PET-OMAD-S+D3(BJ) (machine-learned potential) predicts that Sr4As2HBr in R-3m has a minimum optical phonon frequency ω_min at the Γ point (imaginary modes negative) of 51.03 cm^-1.
GFN1-xTB (tight binding) predicts that MgPb4Se2Te3 in R3m has a minimum optical phonon frequency ω_min at the Γ point (imaginary modes negative) of 41.18 cm^-1.
PBEsol predicts that Cu2IrTi in P4/mmm has a minimum optical phonon frequency ω_min at the Γ point (imaginary modes negative) of 146.7 cm^-1, a phonon-induced electrical resistivity parallel to the basal plane at 300 K of 22.34 uOhm cm, an e-ph resistivity at 300 K (I ∥ c) of 62.48 uOhm cm, an electron-phonon coupling constant λ of 0.326 and a mean free path of electrons at 300 K of 4.221 nm.
rVV10 predicts that TaB2F8 in C2/m has a minimum optical phonon frequency ω_min at the Γ point (imaginary modes negative) of 47.99 cm^-1.
PBEsol predicts that Al3AuRh2Zr3 in P-62m has a minimum optical phonon frequency ω_min at the Γ point (imaginary modes negative) of 102.8 cm^-1, a phonon-induced electrical resistivity parallel to the basal plane at 300 K of 178.4 uOhm cm, an e-ph resistivity at 300 K (I ∥ c) of 14.00 uOhm cm, an electron-phonon coupling constant λ of 0.276 and a mean free path of electrons at 300 K of 10.01 nm.
PET-OMat-S (machine-learned potential) gives Zn2Cu2CaB in P4/mmm a minimum optical phonon frequency ω_min at the Γ point (imaginary modes negative) of -59.69 cm^-1.
BEEF-vdW predicts that ZrHfN2O in I4mm has a minimum optical phonon frequency ω_min at the Γ point (imaginary modes negative) of 169.2 cm^-1.
MACE-MPA-0 (machine-learned potential) predicts that TiAgF6 in P-1 has a minimum optical phonon frequency ω_min at the Γ point (imaginary modes negative) of 41.36 cm^-1.
SG4 predicts that Fr2RbH3 in I4/mmm (-2% biaxial strain in the (100) plane) has a minimum optical phonon frequency ω_min at the Γ point (imaginary modes negative) of 23.16 cm^-1.
PET-OMAD-S (machine-learned potential) predicts that Mg3Hg2SSe4 in R3m has a minimum optical phonon frequency ω_min at the Γ point (imaginary modes negative) of 17.99 cm^-1.
HSE06 predicts that Ir3Nb in Pm-3m (uniaxial strain ε = +2% along [111]) has a minimum optical phonon frequency ω_min at the Γ point (imaginary modes negative) of 129.8 cm^-1.
SevenNet-l3i5 (machine-learned potential) gives AgBaAsSe3 in P21/m a minimum optical phonon frequency ω_min at the Γ point (imaginary modes negative) of -83.84 cm^-1.
PBEsol gives Hf2CP in P63/mmc a minimum optical phonon frequency ω_min at the Γ point (imaginary modes negative) of 85.98 cm^-1, a phonon-induced electrical resistivity parallel to the basal plane at 300 K of 20.27 uOhm cm, an e-ph resistivity at 300 K (I ∥ c) of 65.14 uOhm cm, an electron-phonon coupling constant λ of 0.472 and a mean free path of electrons at 300 K of 5.220 nm.
As measured, ZrCaO3 (Pnma) has a thermal conductivity of 4.6 W/(m K) (commercial dielectric ceramic grade). r²SCAN gives ZrCaO3 in R-3 a minimum optical phonon frequency ω_min at the Γ point (imaginary modes negative) of 161.8 cm^-1, an average κ_L at 300 K of 10.35 W/(m K), a lattice thermal conductivity perpendicular to the c axis at 300 K of 11.34 W/(m K), a κ_ph ∥ c at 300 K of 8.379 W/(m K) and a direction-averaged lattice contribution to the thermal conductivity at 300 K with every element isotopically pure of 10.46 W/(m K).
r²SCAN predicts that NiNb5 in Cmmm (+1% biaxial strain parallel to (001)) has a minimum optical phonon frequency ω_min at the Γ point (imaginary modes negative) of 93.69 cm^-1.
rVV10 gives AlCuCOCl4 in P-1 a minimum optical phonon frequency ω_min at the Γ point (imaginary modes negative) of 31.54 cm^-1.
HSE06 gives ScBaSiF in P4/nmm (+1.5% biaxial strain parallel to (100)) a minimum optical phonon frequency ω_min at the Γ point (imaginary modes negative) of 54.55 cm^-1.
MACE-MPA-0 (machine-learned potential) gives ScYCa4S6 in C2/m (using the Ca4YScSe6 cell parameters) a minimum optical phonon frequency ω_min at the Γ point (imaginary modes negative) of 63.70 cm^-1.
Stillinger-Weber (force field) predicts that wurtzite ZnS (under biaxial strain of +3% in the (11-20) plane, other dimensions fixed) has a minimum optical phonon frequency ω_min at the Γ point (imaginary modes negative) of 94.82 cm^-1.
MACE-MPA-0 (machine-learned potential) predicts that Cd2MnS3 in P63mc (remark: not the ground state) has a minimum optical phonon frequency ω_min at the Γ point (imaginary modes negative) of 23.91 cm^-1.
MACE-MPA-0 (machine-learned potential) predicts that Pt3Cu2Ge in Cmmm (on the lattice of Ni3Cu2Ge) has a minimum optical phonon frequency ω_min at the Γ point (imaginary modes negative) of 119.0 cm^-1.
PBEsol predicts that Mg2PbSiP4 in I-4 (on the lattice of Mg2PbSiAs4) has a minimum optical phonon frequency ω_min at the Γ point (imaginary modes negative) of 90.57 cm^-1.
HISS predicts that Zn2Ge in Fm-3m has a minimum optical phonon frequency ω_min at the Γ point (imaginary modes negative) of 135.8 cm^-1.
PBEsol predicts that Hg4CdS5 in I-4 has a minimum optical phonon frequency ω_min at the Γ point (imaginary modes negative) of 27.70 cm^-1.